Sc2Co2In [No. 127]; r²SCAN; volume of the unit cell (Z = 2): 173.8 Å³; volume per atom: 17.38 Å³
Hf4AuIn3 [I4/mmm]; PBEsol; unit cell volume (16 atoms): 322.0 Å³
Ba2Cu2USe5 [No. 12]; r²SCAN+rVV10; volume of the conventional unit cell (Z = 2): 516.0 Å³
Li2PNbS6 [R3]; PET-MAD-S 1.6+D3(BJ) (machine-learned potential); cell volume (hexagonal axes): 624.5 Å³; number of formula units Z: 3
CeIrGa [No. 129]; r²SCAN; cell volume V (Z = 2): 128.9 Å³
H3CdSI3 [P1]; PET-MAD-S 1.6+D3(BJ) (machine-learned potential); conventional cell volume (8 atoms): 224.5 Å³
ordered Ge0.25Si0.75 [No. 115]; r²SCAN; unit-cell volume: 82.89 Å³; number of atoms in the cell: 4; volume per atom: 20.72 Å³
BaInSn4 [No. 191]; PBEsol; unit cell volume (6 atoms): 174.5 Å³
Zr2CN [No. 166]; PBEsol; conventional cell volume (hexagonal axes, 12 atoms): 147.6 Å³
europium(III) fluoride [No. 164]; r²SCAN; conventional cell volume (Z = 1): 62.16 Å³
IrCu2Al3 [No. 65]; PBEsol; volume of the conventional unit cell: 156.6 Å³; number of atoms in the cell: 12
CdPbSSe [No. 156]; PBEsol; unit-cell volume (12 atoms): 366.3 Å³